Y3FeO6 in Cmc21 by r2SCAN+U → magnetic moment on the iron atom 3.73 μ_B
LiFeP$_{3}$O$_{9}$ in P2$_{1}$2$_{1}$2$_{1}$ by r2SCAN+U → magnetic moment on the iron atom 3.48 μ_B